Computed values

With DFT-PBE, we obtain for intermetallic Sm$_{2}$Rh$_{15}$ (C2/m) a unit cell volume (Z = 2) of 545.7 Å³.
Calculations on BaCrSeS (P2$_{1}$/m) with DFT-PBE yield a unit cell volume (8 atoms) of 216.2 Å³.
Calculations on NaAsNBr (R3m) with PET-MAD-S 1.6 (machine-learned potential) yield a unit-cell volume (hexagonal axes) of 208.3 Å³ and a number of atoms in the cell of 12.
With DFT-r2SCAN, we obtain for Sr2CuGa3 (P6/mmm) a volume of the conventional unit cell of 300.0 Å³, a number of formula units Z of 2 and a volume per atom of 25.00 Å³.
With DFT-r2SCAN, we obtain for WCoP$_{8}$ (tungsten cobalt phosphide) (P-31c) a volume of the unit cell of 289.6 Å³ and a number of formula units Z of 2.
With DFT-r2SCAN, we obtain for intermetallic SrAgAu (Pnma) a unit-cell volume (12 atoms) of 298.7 Å³.
Calculations on AgCuInGaSe$_{4}$ (I-4) with SOGGA yield a volume of the conventional unit cell of 382.7 Å³ and a number of formula units Z of 2.
With r2SCAN+rVV10, we obtain for intermetallic NbAu$_{3}$ (P4/mmm) a cell volume V (Z = 1) of 69.19 Å³ and a volume per atom of 17.30 Å³.
With DFT-r2SCAN, we obtain for Hg$_{4}$SeSPo$_{2}$ (I-4) a conventional cell volume (16 atoms) of 526.1 Å³.
Calculations on WGeSi (I4mm) with PET-OMat-S (machine-learned potential) yield a cell volume V of 87.13 Å³ and a number of formula units Z of 2.
Calculations on Sc$_{3}$ZrC$_{3}$ (scandium zirconium carbide) (Amm2) with r2SCAN+rVV10 yield a volume of the conventional unit cell of 207.8 Å³, a number of atoms in the cell of 14 and a volume per atom of 14.84 Å³.
Calculations on C$_{7}$Si$_{5}$ (C2) with PET-MAD-S 1.6 (machine-learned potential) yield a unit cell volume (Z = 2) of 231.9 Å³.
Calculations on PbCd$_{3}$S$_{4}$ (lead cadmium sulfide) (R3m) with MACE-MPA-0 (machine-learned potential) yield a cell volume V (hexagonal axes) of 681.6 Å³ and a number of formula units Z of 3.
With DFT-HSE06, we obtain for NiPdPt$_{6}$Ge$_{4}$ (nickel palladium platinum germanide) (Pm) a unit-cell volume (12 atoms) of 181.5 Å³ and a volume per atom of 15.13 Å³.
Calculations on intermetallic SrAg$_{4}$ (I4/mmm) with PET-OMAD-S (machine-learned potential) yield a cell volume V of 222.4 Å³ and a number of atoms in the cell of 10.
Calculations on intermetallic TiZrBi (P4/nmm) with DFT-HSE06 yield a unit-cell volume of 133.4 Å³ and a number of formula units Z of 2.
Calculations on YBiCr$_{2}$O$_{8}$ (yttrium bismuth chromium oxide) (F222) with r2SCAN+U yield a volume of the conventional unit cell (Z = 4) of 655.7 Å³.
With r2SCAN+rVV10, we obtain for Rb3TaO4 (Pnma) a volume of the unit cell (Z = 4) of 692.8 Å³.
With r2SCAN+U+rVV10, we obtain for CoC$_{4}$O$_{4}$·6H$_{2}$O (P2$_{1}$/c) a unit cell volume of 456.8 Å³ and a number of atoms in the cell of 54.
Calculations on VCrB$_{4}$ (vanadium chromium boride) (Pmma) with DFT-PBEsol yield a unit-cell volume of 90.66 Å³ and a number of formula units Z of 2.
With DFT-PBEsol, we obtain for Al$_{5}$P$_{3}$As$_{2}$ (Imm2) a unit-cell volume of 427.5 Å³ and a number of atoms in the cell of 20.
Calculations on InHF (F-43m) with DFT (LDA) yield a unit cell volume of 159.0 Å³, a number of atoms in the cell of 12 and a volume per atom of 13.25 Å³.
Calculations on LiCuGa2SeS3 (P1) with DFT-PBEsol yield a unit cell volume of 156.8 Å³, a number of atoms in the cell of 8 and a volume per atom of 19.60 Å³.
Calculations on KNa2LuF6 (P21) with DFT-r2SCAN yield a unit cell volume of 297.8 Å³ and a number of formula units Z of 2.